{"formula": "PtPdGe2", "sg": "No. 31", "xc": "PBEsol", "volume of the conventional unit cell (Z = 2) [Å³]": 127.8, "volume per atom [Å³]": 15.97}